Simulation summary

| compound | symmetry | functional | result |
|---|---|---|---|
| monoclinic Ho3PrS6 | P2_1/m | r²SCAN | stiffness matrix element C44 40.2 GPa; stiffness matrix element C55 37.5 GPa; stiffness matrix element C66 27.5 GPa; stiffness matrix element C15 0.2 GPa; stiffness matrix element C25 -1.1 GPa; stiffness matrix element C35 -9.8 GPa |
| monoclinic Pt8WV2 | C2/m | r²SCAN | stiffness matrix element C11 423 GPa; stiffness matrix element C12 204 GPa; stiffness matrix element C13 145 GPa; stiffness matrix element C22 376 GPa; stiffness matrix element C23 206 GPa; stiffness matrix element C33 437 GPa |